Computed values

Calculations on monoclinic NiZr (space group P2$_{1}$/m) with PBEsol+DMFT yield an electronic heat capacity coefficient γ of 3.354 mJ/(mol K²). Measurements on NiZr (CrB type, Cmcm) find a Sommerfeld coefficient of 4 mJ/(mol K²).
Calculations on the (100) surface of Ba2RhPdGa (space group P4/nmm) (8.9 Å film) with PBEsol+DMFT yield an electronic heat capacity coefficient γ of 5.955 mJ/(mol K²).
Calculations on the (10-11) surface plane of rhombohedral MgFe$_{6}$Ge$_{4}$ (space group R-3m) (film 8.4 angstroms in thickness) with PBEsol+DMFT yield an electronic heat capacity coefficient γ of 119.6 mJ/(mol K²).
With PBEsol+DMFT, we obtain for AlB2-type VB$_{2}$ (+1.5% strain applied along the [0001] axis) an electronic heat capacity coefficient γ of 3.753 mJ/(mol K²). In experiments on unstrained VB2 (P6/mmm), the Sommerfeld coefficient is 4.83 mJ/(mol K²).
With PBEsol+DMFT, we obtain for CsCl-type RhIn ((110)-plane biaxial strain: +0.5%) an electronic heat capacity coefficient γ of 4.200 mJ/(mol K²).
With PBEsol+DMFT, we obtain for Ti3Ru (space group Fm-3m) (at 7.5 GPa) an electronic heat capacity coefficient γ of 22.224 mJ/(mol K²).
Calculations on triclinic SrCu$_{2}$PF$_{8}$ (space group P-1) with PBEsol+DMFT yield an electronic heat capacity coefficient γ of 9.20 mJ/(mol K²).
Calculations on hexagonal Ti$_{4}$GeC$_{2}$P (space group P-6m2) with PBEsol+DMFT yield an electronic heat capacity coefficient γ of 7.248 mJ/(mol K²).
With PBEsol+DMFT, we obtain for Ti2Ta2CoAl7 (space group Imm2) an electronic heat capacity coefficient γ of 22.98 mJ/(mol K²).
With PBEsol+DMFT, we obtain for orthorhombic BaSrAgCuO$_{4}$ (space group Pmmm) (sheared by +3.6% between the [100] and [001] axes) an electronic heat capacity coefficient γ of 2.216 mJ/(mol K²).
Calculations on cubic MgRuPdIn (space group F-43m) with PBEsol+DMFT yield an electronic heat capacity coefficient γ of 5.304 mJ/(mol K²).
Calculations on tetragonal Pt$_{2}$Pd$_{3}$Cu (space group P4/mmm) with PBEsol+DMFT yield an electronic heat capacity coefficient γ of 18.108 mJ/(mol K²).
With PBEsol+DMFT, we obtain for W2HfVS8 (space group Pma2) (2 + 2 superlattice) an electronic heat capacity coefficient γ of 14.18 mJ/(mol K²).
With PBEsol+DMFT, we obtain for orthorhombic FePt$_{2}$B (space group Pnma) (with the lattice vectors of FeCo$_{2}$B) an electronic heat capacity coefficient γ of 19.692 mJ/(mol K²).
With PBEsol+DMFT, we obtain for tetragonal HfVGa (space group P4/nmm) an electronic heat capacity coefficient γ of 7.884 mJ/(mol K²).
Calculations on tetragonal HfZrCo$_{2}$Pd$_{2}$Zn$_{2}$ (space group P-4m2) with PBEsol+DMFT yield an electronic heat capacity coefficient γ of 14.896 mJ/(mol K²).
With PBEsol+DMFT, we obtain for orthorhombic V$_{2}$CuGa (space group Ama2) an electronic heat capacity coefficient γ of 11.616 mJ/(mol K²).
With PBEsol+DMFT, we obtain for TaMoN2 (space group P-6m2) an electronic heat capacity coefficient γ of 5.276 mJ/(mol K²).
With PBEsol+DMFT, we obtain for RuI3 (space group P63/mcm) (+1.5% shear strain between [0001] and [1-100]) an electronic heat capacity coefficient γ of 14.632 mJ/(mol K²).
Calculations on tetragonal PtNi$_{4}$Cu$_{4}$ (space group I4/mmm) with PBEsol+DMFT yield an electronic heat capacity coefficient γ of 31.986 mJ/(mol K²).
Calculations on Ta5W4Ru (space group P4/mmm) with PBEsol+DMFT yield an electronic heat capacity coefficient γ of 11.54 mJ/(mol K²).
Calculations on tetragonal TaNi (space group P4/mmm) with PBEsol+DMFT yield an electronic heat capacity coefficient γ of 5.028 mJ/(mol K²).
With PBEsol+DMFT, we obtain for the (010) surface plane of orthorhombic VW$_{2}$GeSi$_{5}$ (space group Fmm2) (film 6.8 angstroms in thickness) an electronic heat capacity coefficient γ of 15.894 mJ/(mol K²).
Calculations on Pd2Co2Ni2Si3 (space group Amm2) with PBEsol+DMFT yield an electronic heat capacity coefficient γ of 18.099 mJ/(mol K²).
With PBEsol+DMFT, we obtain for hexagonal HfPdGe (space group P-6m2) an electronic heat capacity coefficient γ of 2.754 mJ/(mol K²).
With PBEsol+DMFT, we obtain for Hf4RhAg (space group P4/mmm) an electronic heat capacity coefficient γ of 8.358 mJ/(mol K²).
With PBEsol+DMFT, we obtain for trigonal TiZr$_{3}$S$_{4}$Se$_{4}$ (space group P3m1) (with the lattice vectors of TiW$_{3}$S$_{4}$Se$_{4}$) an electronic heat capacity coefficient γ of 9.66 mJ/(mol K²).
Calculations on cubic RhCoHgAl (space group F-43m) with PBEsol+DMFT yield an electronic heat capacity coefficient γ of 9.412 mJ/(mol K²).
With PBEsol+DMFT, we obtain for tetragonal VSi$_{2}$ (space group I4/mmm) an electronic heat capacity coefficient γ of 3.273 mJ/(mol K²). Experimentally, VSi2 (P6222) has a Sommerfeld coefficient of 6.06 mJ/(mol K²) (low-temperature specific heat).
With PBEsol+DMFT, we obtain for trigonal Ni$_{3}$CuInBi (space group P3m1) an electronic heat capacity coefficient γ of 7.584 mJ/(mol K²).
Calculations on rhombohedral Ni$_{2}$Co$_{3}$ (space group R-3m) with PBEsol+DMFT yield an electronic heat capacity coefficient γ of 86.95 mJ/(mol K²).
Calculations on orthorhombic Ti$_{5}$Te (space group Cmmm) (under an applied pressure of 8 GPa) with PBEsol+DMFT yield an electronic heat capacity coefficient γ of 25.038 mJ/(mol K²).